Calculated properties

triclinic MoNCl3 (space group P-1, No. 2) / r²SCAN+rVV10 / cell volume (Z = 4) 489.6 Å³